DFT results

rVV10 run on HfTeSe (space group C2/m), (100) plane strained biaxially by +1.5% (remark: without LO-TO splitting) finished: highest-frequency Γ mode without LO–TO splitting = 187 1/cm